DFT results

orthorhombic Hf [Fmm2] by DFT-r2SCAN → unit-cell volume (12 atoms) 269.3 Å³
orthorhombic Zn4CdMgS6 [Pmm2] by DFT-PBEsol → unit cell volume 247.2 Å³, number of atoms in the cell 12
orthorhombic SnHf2 [Cmmm] by DFT (LDA) → volume of the conventional unit cell 244.4 Å³, number of formula units Z 4
cubic IrRuMgSb [F-43m] by DFT-r2SCAN → cell volume V 248.3 Å³, number of formula units Z 4
CsCl-type AlIr by DFT-PBEsol → unit-cell volume 26.75 Å³, number of formula units Z 1, volume per atom 13.37 Å³
rhombohedral Al2MgO4 [R3m] by DFT-HSE06 → unit cell volume (hexagonal axes, 168 atoms) 1580 Å³
hexagonal GaW3C2 [P63/mmc] by CHGNet 0.3.0 (machine-learned potential) → cell volume V 151.0 Å³, number of formula units Z 2
trigonal CaAt2 [P-3m1] by HSE06+D3 → volume of the conventional unit cell (Z = 1) 134.5 Å³
pyrochlore Re2Cd2O7 by r2SCAN0 → conventional cell volume 1048 Å³, number of formula units Z 8, volume per atom 11.91 Å³
LuYCl6 [P312] by r2SCAN0 → unit-cell volume 253.7 Å³, number of formula units Z 1
orthorhombic Rh2CuKSe4 [Cmcm] by r2SCAN+rVV10 → cell volume (Z = 4) 639.7 Å³
orthorhombic Ga3Gd2Ge4 [Cmce] by PBE+U → volume of the conventional unit cell 739.1 Å³, number of formula units Z 4
tetragonal Ti4Y4SiGe3 [I4mm] by vdW-DF3-opt1 → volume of the unit cell 486.0 Å³, number of formula units Z 2
Ba2SeS [P4/mmm] by revTPSS → unit cell volume 139.1 Å³, number of formula units Z 1, volume per atom 34.79 Å³
monoclinic GaSc5N6 [C2/m] by PET-OMAD-S (machine-learned potential) → conventional cell volume (24 atoms) 260.9 Å³, volume per atom 10.87 Å³
trigonal ordered WS1.5Se0.5 [P3m1] by MACE-MPA-0+D3(BJ) (machine-learned potential) → conventional cell volume 110.9 Å³, number of atoms in the cell 6, volume per atom 18.48 Å³
monoclinic ordered PbSnSe1.5Te0.5 [Cm] by vdW-DF2 → conventional cell volume (16 atoms) 552.0 Å³
In2SnSe [I-42d] by DFT (LDA) → unit cell volume 498.2 Å³, number of formula units Z 4
cubic perovskite BaNbO3 [Pm-3m] by DFT-PBEsol → cell volume V 67.55 Å³, number of atoms in the cell 5, volume per atom 13.51 Å³
cubic ZnNi6La12 [Im-3] by DFT-r2SCAN → conventional cell volume 1048 Å³, number of formula units Z 2
tetragonal W2Ta5 [I4/mmm] by PET-OMat-S (machine-learned potential) → unit cell volume (Z = 2) 246.1 Å³
rhombohedral SnCuW2 [R-3m] by DFT-r2SCAN → unit cell volume (hexagonal axes) 2125 Å³, number of formula units Z 30
LiYb2Pt2 [Immm] by DFT-r2SCAN → conventional cell volume 201.2 Å³, number of atoms in the cell 10
Hf3SnSe8 [R-3m] by r2SCAN+D3(BJ) → cell volume (hexagonal axes) 935.4 Å³, number of formula units Z 3, volume per atom 25.98 Å³
rhombohedral Zn3HgCdTe5 [R3m] by DFT-PBEsol → volume of the unit cell (hexagonal axes) 911.9 Å³, number of formula units Z 3
normal spinel Mg2SnO4 [Fd-3m] by PET-OMAD-S (machine-learned potential) → unit cell volume 632.7 Å³, number of atoms in the cell 56
pyrite-type CuS2 by DFT-PBEsol → unit cell volume 185.1 Å³, number of formula units Z 4
BaCu2Sb2 [I4/mmm] by DFT-r2SCAN → volume of the conventional unit cell (30 atoms) 712.5 Å³
wurtzite ZnO by DFT-PBE → conventional cell volume 49.87 Å³, number of atoms in the cell 4, volume per atom 12.47 Å³
monoclinic CrNbP8 [C2] by PET-OMat-S (machine-learned potential) → unit cell volume (Z = 2) 323.8 Å³, volume per atom 16.19 Å³
C15 Co2Ta [Fd-3m] by B3LYP → conventional cell volume 333.1 Å³, number of formula units Z 8, volume per atom 13.88 Å³
orthorhombic Hf2CuLaN4 [Cmcm] by HISS → conventional cell volume (32 atoms) 402.2 Å³, volume per atom 12.57 Å³